Simulation summary

La3BeAlS7 (space group P63) by r²SCAN -> Vzz at the La nucleus 11.7 ×10²¹ V/m², EFG asymmetry parameter η at the La site 0.43, size of the La NMR quadrupolar coupling CQ 58.4 MHz, La NQR frequency ν_NQR (highest line) 12.3 MHz, Vzz at the Be nucleus 0.036 ×10²¹ V/m², EFG asymmetry parameter η at the Be site 0.00